Calculated properties

C28H46Mn (P-1) by r2SCAN+rVV10 → energy above the hull (EAH) 77 meV/atom, cohesive energy 4.48 eV/atom, volumetric mass density 1.23 g cm⁻³
Cd2Pb4Te5Se (C2/m), -1% biaxial strain in the (001) plane by HSE06 → calculated band gap Eg 0.35 eV
rhombohedral As, -3% uniaxial strain along [11-20] by HISS → average DOS within approximately ±0.2 eV of the Fermi level 0.065 states/eV per atom
ErAgSn (P63mc), holes by r2SCAN with spin–orbit coupling (remark: The undoped crystal's own electrons and holes change the coefficient by 10 μV/K or more up to 10²⁰ per cm³ at 300 K, up to 10²⁰ at 600 K and up to 10²¹ at 900 K, and the second set's often at heavier doping and lower temperature too. Those values, of which some even have their sign reversed, hang on the overlap, and on giving electrons and holes the same relaxation time. r2SCAN can close a real gap. In the DFT code and without spin-orbit coupling, HSE06 gives these bands no gap) → thermoelectric power (TEP) at 900 K with doping of 1e+18 per cubic centimetre -31 μV K⁻¹, thermoelectric power (TEP) at 900 K with doping of 1e+19 per cubic centimetre -31 μV K⁻¹, thermoelectric power (TEP) at 900 K with doping of 1e+20 per cubic centimetre -29 μV K⁻¹, thermoelectric power (TEP) at 900 K with doping of 1e+21 per cubic centimetre 14 μV K⁻¹
CrSr2SbO6 (C2/m) by r2SCAN+U → magnetic transition temperature from mean-field theory (MFT) 7.1 K, Weiss constant θ 0.50 K
CuKS (Cmcm) by r2SCAN → volumetric mass density 3.472 g cm⁻³, average distance from each atom to its closest neighbor 2.622 Å, length of lattice vector a 3.959 Å, unit cell dimension b 6.857 Å, unit cell dimension c 9.492 Å, average distance from the K site to its 2 nearest neighbors 3.295 Å
GaAlAsSb (Pmc21), +0.5% biaxial strain in the (100) plane by PET-MAD-S 1.6+D3(BJ) (machine-learned potential) → energy difference ΔE with respect to the unstrained lattice 0.539 meV/atom, mean in-plane stress (negative in compression) 0.655 GPa
C16H13NO5S2Se (P21) by r2SCAN+rVV10 → ⟨q_Bader⟩(C) 0.07 e, ⟨q_Bader⟩(H) 0.13 e, ⟨q_Bader⟩(O) -1.35 e, ⟨q_Bader⟩(N) -1.32 e, ⟨q_Bader⟩(Se) 0.73 e, ⟨q_Bader⟩(S) 2.26 e
In2Y6NO (Fm-3m) by SevenNet-l3i5 (machine-learned potential) → bulk modulus B 84 GPa
TaNaS3 (C2/c) by r2SCAN → me* (DOS) 5.5 m0, effective density of states in the conduction band at 300 K 3.2e+20 per cm³, CB1–CB2 separation 0.00 eV, mh 1.2 m0, mh* (DOS) 4.8 m0, valence band effective density of states Nv at 300 K 2.6e+20 per cm³
Bi4GaIn7 (C2/m) by r2SCAN+rVV10 → In 5s PDOS per atom integrated over occupied states 1.3, indium 5s band centre (filled states only, Fermi level at zero) -4.86 eV, In 5p PDOS per atom integrated over occupied states 1.7, Ga 4s PDOS per atom integrated over occupied states 1.3, gallium 4s band centre (filled states only, Fermi level at zero) -6.10 eV, Ga 4p PDOS per atom integrated over occupied states 1.9
C8HN4O2Rb (P21/c) by r2SCAN+rVV10 → electron effective mass at 2° from the a axis 2.2 m0, electron effective mass at 2° from the normal to the ab plane 8.9 m0, effective mass of electrons along the crystallographic b axis 21 m0
melt-quenched amorphous CoNbAl (atomic ratio Co:Nb:Al = 81:14:5) by r2SCAN (remark: a learned potential made the glass) → specific mass 8.56 g cm⁻³
Ta3Y2Si4 (P21/c) by r2SCAN → electric field gradient Vzz at Y -3.23 ×10²¹ V/m², η of the EFG at Y 0.91
K2SeO4 (Fddd) by r2SCAN shifted to the HSE06 gap → E_onset (direct absorption, α = 1/μm) 6.78 eV, calculated blueshift of the absorption onset from the bandgap 0.93 eV, E_onset (direct absorption, α = 10/μm) 7.11 eV, 589 nm absorption coefficient due to k-conserving transitions 0.00 per μm, maximum theoretical PV efficiency for a 0.5-micrometer-thick absorber (direct absorption only) 0.0 %
ThS3 (P21/m) by HSE06 → calculated band gap Eg 2.84 eV
Mn2SiO4 (Pnma) by r2SCAN+U → energy above the hull (EAH) 0.0 meV/atom, volumetric mass density 4.12 g cm⁻³; vs expt.: density = 4.127 g/cm³ (olivine, from X-ray cell)
Pd3P2S8 (P-3m1), Cl_S defect, site 2d at 1/3 2/3 0.6 by HSE06 (remark: further charges may be stable) → ε(1+/1-) − Ev 2.01 eV, Ec − ε(1+/1-) 0.59 eV
Li3CuS8 (C2/m) by r2SCAN → lowest of the three principal plasma energies 1.46 eV, middle principal plasma frequency normalised by the highest 0.66, fraction of incident solar radiation absorbed by a flat surface 62 %, visible light transmittance of a film 10 nm thick 75 %, plasmonic quality factor −ε1/ε2 at 633 nm 0.12, R(633 nm) 31 %
amorphous As36Ge26Se38 by r2SCAN+rVV10 (remark: a learned potential made the glass) → gravimetric density 4.574 g cm⁻³, Young modulus 24.844 GPa, mean coordination number ⟨r⟩ 2.877, mean bond length ⟨d⟩ 2.443 Å, formation energy per atom -0.052 eV/atom
WLa2N4(010) (Fddd), 5.3 Å film by HSE06 → average distance from each atom to its closest neighbor 1.998 Å, vertical distance between the film's topmost and bottommost nuclei 4.623 Å, minimum interatomic distance 1.846 Å
UAc3K4S8 (R-3m) by r2SCAN+rVV10 → average QTAIM atomic volume of K 21.6 Å^3, average QTAIM atomic volume of Ac 25.0 Å^3, average QTAIM atomic volume of U 22.4 Å^3, average QTAIM atomic volume of S 36.6 Å^3
Cr4WNb (F-43m) by r2SCAN → DOS at EF with SOC 1.23 per eV per atom, E_coh with spin-orbit coupling 4.43 eV/atom
MnSr2As2 (Ibam), at 600 K by r2SCAN+rVV10 → phonon frequency below which 50% of the heat is carried 47 1/cm, phonon frequency below which 90% of the heat is carried 118 1/cm